rev-vdW-DF2 gives AlB$_2$Sb$_3$ (Fmm2) a volume of the unit cell (24 atoms) of 603.5 Å³. PET-OMAD-S (machine-learned potential) predicts that Sn$_4$Rh$_4$CaSr (Cmmm) has a unit cell volume (20 atoms) of 431.6 Å³. r2SCAN predicts that Y2Os (Pnma) has a conventional cell volume of 288.5 Å³, a number of formula units Z of 4 and a volume per atom of 24.04 Å³. r2SCAN predicts that Mn$_3$Mo$_3$B$_4$ (Amm2) has a conventional cell volume of 205.4 Å³ and a number of atoms in the cell of 20. r2SCAN gives SnCuLa$_3$S$_7$ (P6$_3$) a unit-cell volume (Z = 2) of 567.6 Å³ and a volume per atom of 23.65 Å³. HSE06 predicts that Bi$_2$K$_2$RbCs$_3$ (P3m1) has a conventional cell volume of 424.8 Å³ and a number of atoms in the cell of 8. r2SCAN gives BiPd$_2$Ca$_5$ (I4/mcm) a unit-cell volume (32 atoms) of 913.9 Å³. SevenNet-l3i5 (machine-learned potential) gives HoNi2Ge2 (I4/mmm, #139) (remark: not the ground state) a unit-cell volume (10 atoms) of 160.8 Å³ and a volume per atom of 16.08 Å³.